Calculated properties

Within dielectric-dependent PBE0, the 4H-SiC–a-Ba₀.₇Hf₀.₃O₀.₇₉N₀.₃₄ interface (remark: a learned potential made the glass) is found to have a calculated insulator bandgap Eg of 3.173 eV.